Computed values

- GaSeI (Pca2₁): r²SCAN+rVV10 valence-band density-of-states effective mass 2.0 m_e, effective density of states in the valence band at 300 K 6.9e+19 per cm³, energy separation between the two highest valence bands 0.02 eV